DFT results

When BaCuScSe3 [#63] is calculated with r2SCAN meta-GGA, the highest infrared-active longitudinal optical mode frequency is 263 cm-1.

When La2Pd2Pt [#71] is calculated with r2SCAN meta-GGA, the L* (CIELAB colour) is 71, the a* is 2, the CIELAB yellow-blue coordinate b* is 2 and the metric chroma C*ab is 3.